DFT results

Rh<sub>2</sub>SrAs<sub>2</sub> (No. 139) / DFT-LDA (remark: doubtful: it includes the strain energy of another functional's geometry) / formation energy -0.81 eV/atom
Pd2ZrSn (P63/mmc) / r²SCAN / mean interband ε2 from 800 to 2500 nm 22
Ta<sub>5</sub>Sc (No. 189) / vdW-DF / density of states within about 0.2 eV of the Fermi level 1.298 states/eV per atom
AlGaInAs<sub>3</sub> (No. 186) / r²SCAN (remark: doubtful) / mean electronic relative permittivity 10.41 / long-wavelength refractive index (mean over directions) 3.227
Rh<sub>5</sub>CsSe<sub>8</sub> (No. 12) / r²SCAN / electron effective mass 1.00 m_e
CaKAs (No. 129) / GGA-PBEsol / static dielectric constant 15.4
C<sub>8</sub>H<sub>14</sub>CuN<sub>4</sub>O<sub>6</sub> (No. 4) / r2SCAN+rVV10 / hole mass (at 15° from a) 11 m_e / hole mass (at 15° from the normal to the ab plane) 38 m_e
PaHgTl<sub>2</sub>I<sub>6</sub> (No. 146) / r2SCAN+rVV10 / electron mass (in the ab plane) 20 m_e / electron mass (along c) 16 m_e
GaCoTb (No. 62) / r²SCAN / field gradient Vzz (Co) 3.99 ×10²¹ V/m² / field gradient's asymmetry (Co) 0.08 / quadrupole coupling size (Co) 40.5 MHz / highest NQR line (Co) 8.67 MHz / field gradient Vzz (Ga) -6.65 ×10²¹ V/m² / field gradient's asymmetry (Ga) 0.58
Tl<sub>3</sub>SbS<sub>4</sub> (No. 2), n-type conduction / r2SCAN + spin-orbit coupling / Seebeck coefficient at 900 K (doping 1e+18 per cm³) -608 μV/K / Seebeck coefficient at 900 K (doping 1e+19 per cm³) -411 μV/K / Seebeck coefficient at 900 K (doping 1e+20 per cm³) -225 μV/K / Seebeck coefficient at 900 K (doping 1e+21 per cm³) -82 μV/K
InRuZrSc (No. 99) / GGA-PBEsol / lowest optical phonon at the zone centre (negative if imaginary) 107.3 cm⁻¹
silicon carbide (SiC) (No. 115) / PBEsol+SOC / density of states within about 0.2 eV of the Fermi level 0.241 states/eV per atom
Pt<sub>3</sub>PdAg<sub>2</sub>S<sub>8</sub> (No. 10) / r²SCAN / bulk over shear modulus 3.06 / longitudinal sound speed 4.22 km/s / transverse sound speed 2.01 km/s / mean sound speed 2.27 km/s / Debye temperature 251 K / minimum lattice thermal conductivity 0.64 W/(m K)
C2H12FeN10O6 (P-1) / r2SCAN+rVV10 / log moment slope with log volume -0.28 / hydrostatic bulk modulus 17.6 GPa
C9H10N4S2 (P-1), N vacancy, site 2i at 0.39 0.29 0.87 / DD-RSH-CAM / transition level above valence band (+1/0) 1.72 eV / transition level below conduction band (+1/0) 4.17 eV / transition level above valence band (0/-1) 2.40 eV / transition level below conduction band (0/-1) 3.49 eV
Hf2V2CN2 (Imm2) / HSE / volume 11.6 Å³/atom
Sr3Rh3Zn (Cmcm) / r²SCAN / absorption of a small sphere in water (400 to 700 nm) 19 μm²/μm³ / absorption of a small sphere in water (700 to 1350 nm) 5.5 μm²/μm³
SnZnCu<sub>2</sub>Te<sub>3</sub>Se (No. 8) / r2SCAN+rVV10 / states at the Fermi level 0.023 per eV per atom
FeBi<sub>3</sub>O<sub>6</sub> (No. 36) / r2SCAN+U / sizes of spin moments (with spin-orbit coupling, Fe) 3.71 μB
gadolinium iron borate (GdFe<sub>3</sub>(BO<sub>3</sub>)<sub>4</sub>) (No. 152) / r2SCAN+U / magnetic moment 0.00 μB/atom
Ga<sub>4</sub>Mg<sub>2</sub>Ca<sub>3</sub> (0 1 0) (No. 12), film thickness 9.0 Å / r²SCAN / work function 3.45 eV
ZrNiIr2 (P4/mmm) / r²SCAN / shear modulus 131 GPa / Young's modulus 334 GPa / Poisson ratio 0.28 / density 15.1 g/cm³ / hydrostatic bulk modulus 252 GPa / universal anisotropy index 0.38
melt-quenched amorphous C:H (26 at.% H, 1.792 g/cc) / r2SCAN+rVV10 (remark: a learned potential made the glass) / Cahill-Pohl minimum thermal conductivity at 300 K 1.7 W/(m K) / Cahill-Pohl minimum thermal conductivity at high temperature 2.6 W/(m K) / longitudinal speed of sound 9.06 km/s / transverse speed of sound 5.21 km/s
C4H10 (P21/c), at 1 GPa / vdW-DF-cx / computed band gap 7.38 eV
Yb<sub>2</sub>GeSe<sub>4</sub> (No. 11) / r2SCAN+rVV10 / density 7.03 g/cm³
Ir<sub>3</sub>Rh<sub>2</sub>Mo<sub>3</sub> (No. 71) / r²SCAN / field gradient Vzz (Rh) 0.59 ×10²¹ V/m²
GaTi<sub>3</sub>C<sub>2</sub> (No. 194) / HSE06 + spin-orbit coupling / undoped Seebeck coefficient with scattering by density of states (300 K) 14 μV/K / undoped Seebeck coefficient with scattering by density of states (600 K) 19 μV/K / undoped Seebeck coefficient with scattering by density of states (900 K) 21 μV/K
TcTa<sub>3</sub> (No. 129) / r²SCAN / bulk modulus 235 GPa
ZrSc<sub>4</sub>O (1 0 0) (No. 15), top layer Sc, then O / r²SCAN / work function 2.94 eV
post-aragonite barium carbonate, hole transport / HSE06 + spin-orbit coupling / Seebeck coefficient at 900 K (doping 1e+18 per cm³) 805 μV/K / Seebeck coefficient at 900 K (doping 1e+19 per cm³) 607 μV/K / Seebeck coefficient at 900 K (doping 1e+20 per cm³) 409 μV/K / Seebeck coefficient at 900 K (doping 1e+21 per cm³) 217 μV/K
LaMgNiAl (Amm2) / r²SCAN / shear modulus 37.4 GPa / Young's modulus 94.2 GPa / Poisson ratio 0.26 / density 5.05 g/cm³ / hydrostatic bulk modulus 64.6 GPa / universal anisotropy index 0.56
InSe (C2/m), at 600 K / r2SCAN+rVV10 / frequency below which heat is carried (50%) 32 cm-1 / frequency below which heat is carried (90%) 81 cm-1